DFT-r2SCAN predicts that cubic PaBiRb2O6 [Fm-3m, cubic] has a dNN(Bi–O) of 2.13 angstrom, a dNN(Pa–O) of 2.17 angstrom and a dNN(Rb–O) of 3.04 angstrom.

PBE0 gives a pair made of substitutional W on the Hf site and an O-site vacancy in ordered Hf0.5Zr0.5O2 [Pc, monoclinic] (ordered mixed crystal) (remark: some electrons of W_Hf–v_O(-4) may be the host's own; some electrons of W_Hf(-3) may be the host's own) an Eb (W_{Hf}[−3] + V_{O}[−1] ⇌ (W_{Hf}–V_{O})[−4], > 0 is attractive) of 1.53 eV.

DFT-r2SCAN predicts that monoclinic AuAg4Pd [C2/m, monoclinic] has a stiffness matrix element C46 of -0.4 GPa.

DFT-r2SCAN predicts that the (111) surface plane of orthorhombic CuY2O4 [Cmce, orthorhombic] (top layer O, then 2 Cu and, on the other side, top layer 2 O, then 2 Y) has an avg. surface energy γs of 1.26 J/m2, an energy of filled surface states above the top of the valence band of 0.19 eV, an unoccupied surface-state position below the conduction band edge of 0.15 eV and an azimuthally averaged mean surface stress (tensile > 0) of 2.2 N/m.

r²SCAN with HSE06 band edges gives an O-site vacancy in orthorhombic Al2GeO4F2 [Pnma, orthorhombic] (Wyckoff position 4c at (0.03, 0.25, 0.28)) (remark: further charges may be stable) a zero-phonon transition energy for electron capture by the q = +2 defect of 3.95 eV, a lattice relaxation energy for electron capture by the +2 charge state of 2.71 eV, a mean phonon energy ħω for electron capture at q = +2 of 40 meV, a lower bound on the Huang–Rhys factor S for electron capture in charge state +2 of 67.5, a classical NMP barrier (e⁻ capture, initial charge state +2) of 0.14 eV and a peak photon energy emitted if electron capture by the +2 charge state is radiative of 1.23 eV.

DFT-r2SCAN gives CdPbSSe [R3m] a mh* (harmonic average over directions) of 0.768 m_e.

r²SCAN+U gives triclinic MoLi7O6 [P1, triclinic] an on-site magnetic moment m_Mo of 0.52 Bohr magnetons.

CAM-B3LYP predicts that pyrochlore Ti2Y2O7 [Fd-3m, cubic] (based on the r2SCAN crystal structure) has a calculated minimum direct band gap of 7.57 eV.

r²SCAN+U+rVV10 gives monoclinic MoCs2Br4Cl2 [C2/m, monoclinic] a calculated electronic band gap of 0.9 eV.

DFT-r2SCAN predicts that orthorhombic Mn2WB4 [Immm, orthorhombic] has a calculated electronic band gap of 0.0 eV.

MACE-MPA-0 (machine-learned potential) gives Y2ReRu2 [Immm] a formation enthalpy of -0.2 eV per atom.

r²SCAN+U predicts that tetragonal Mn2Ba3O6 [I4/mmm, tetragonal] has a dNN(Mn–O) of 1.98 angstrom and a dNN(Ba–O) of 2.72 angstrom.

r²SCAN+U predicts that rhombohedral MnAl2Sb2P6O24 [R-3, rhombohedral] has a principal EFG component Vzz at the P site of -3.21 ×10²¹ V/m² and a quadrupole asymmetry parameter for phosphorus of 0.64.

r²SCAN+rVV10 gives amorphous Ta15Nb11.8Ge2O71.1 (remark: a learned potential made the glass) a harmonic specific heat at 500 K of 0.429 kJ/(kg K) and a harmonic specific heat at 600 K of 0.445 kJ/(kg K).

DFT-r2SCAN gives tetragonal SnRu2La5 [I4/mcm, tetragonal] an imaginary part of the interband dielectric function at 0.5 eV of 64, an imaginary part of the interband dielectric function at 0.75 eV of 35, an imaginary part of the interband dielectric function at 1 eV of 33, an imaginary part of the interband dielectric function at 1.25 eV of 34, an imaginary part of the interband dielectric function at 1.5 eV of 31 and an imaginary part of the interband dielectric function at 2 eV of 25.

DFT-r2SCAN gives orthorhombic Pt2Ni3Fe3 [Pmmm, orthorhombic] a density of states at the Fermi energy of 0.54 per eV per atom.

DFT-r2SCAN gives sulvanite NbCu3S4 [P-43m, cubic] (remark: signs depend on the cell's orientation) an ionic contribution to the electro-optic coefficient r41 of -0.09 pm/V.

r²SCAN+rVV10 with HSE06 band edges predicts that Pmmn Ag3Sn(100) on R-3m Sr2NI(11-20) (remark: this method failed a lab check: a barrier's change between two metals on one substrate) has an n-type SBH of 1.45 eV and a p-type SBH of 1.35 eV.

DFT-r2SCAN predicts that triclinic TaLa2NaS2O4 [P1, triclinic] (remark: doubtful) has an electron effective mass of 1.47 m_e.

r²SCAN+rVV10 gives P63mc CuI(0001)A on P63/mmc WSe2(0001) a W_sep of 0.271 J/m2, a shortest film–substrate distance of 2.52 angstrom and an interface dipole Δ of 0.845 eV.

r²SCAN+rVV10 predicts that monoclinic PdSr2P [P21/m, monoclinic] has an average Bader volume of Sr of 21.0 Å3, an average Bader volume of Pd of 31.8 Å3 and an average Bader volume of P of 32.0 Å3.

DFT-r2SCAN gives monoclinic CdLi4 [C2/m, monoclinic] an average Bader volume of Li of 4.4 Å3 and an average Bader volume of Cd of 76.1 Å3.

DFT-r2SCAN predicts that Cu3Ag [C2/m] has a Cu 3d electron count per atom (filled states) of 9.8, an occupied Cu 3d band centre relative to EF of -2.80 eV, an Ag 4d electron count per atom (filled states) of 9.8 and an occupied Ag 4d band centre relative to EF of -5.34 eV.

r²SCAN with HSE06 band edges predicts that a S antisite on the In site in CuAu-type InCuS2 (under the most favorable growth conditions for the defect) has a defect formation energy at the valence band maximum (q = -1) of 2.93 eV and a defect formation energy at the valence band maximum (q = -3) of 5.65 eV.

r²SCAN+rVV10 gives B6As(01-12) (R-3m) covered by WS2(0001) (P63/mmc) a W_sep of 0.541 J/m2, a shortest film–substrate distance of 1.92 angstrom and an interface dipole Δ of 0.469 eV.

DFT-PBEsol gives triclinic ordered TiGe0.25Si1.75 [P-1, triclinic] a temperature coefficient of resistivity at room temperature of 0.43 % per K, a resistivity ρ at T = 77 K of 1.3 μΩ·cm, a 8 nm wire resistivity at room temperature along the best of three axes of 36 μΩ·cm, a current-weighted MFP at room temperature of 13 nm, a Drude relaxation time at room temperature of 27 fs and an electronic thermal conductivity LσT at room temperature (Wiedemann–Franz) of 39 W/(m K).

r²SCAN+rVV10 gives HfO2(11-1) (P21/c) covered by TaN(10-10) (P-6m2) a shortest film–substrate distance of 2.03 angstrom and an interface dipole Δ of 0.118 eV.

DFT-PBEsol predicts that orthorhombic Ca4OS3 [Pmn21, orthorhombic] has a static relative permittivity of 8.

r²SCAN+U predicts that the (010) surface plane of monoclinic V3FeO8 [Cm, monoclinic] (top layer V3FeO8, then V3FeO8, from the bulk band edges) has a VBM depth below vacuum of 5.6 eV.

DFT-r2SCAN predicts that tetragonal Sn2In2Pt15Th [P4/mmm, tetragonal] has a shear modulus G of 64 GPa and a modulus of elasticity in tension of 175 GPa.

DFT-r2SCAN gives Er2CrS4 [Pca21] a conduction-band effective mass along b of 0.34 m_e, an electron effective mass along the a axis of 1.1 m_e and a me* along c of 1.2 m_e.

DFT-PBEsol predicts that rhombohedral Li2CsP [R-3m, rhombohedral] has a frequency of the lowest Γ-point optical mode (negative values denote imaginary frequencies) of 38.32 1/cm.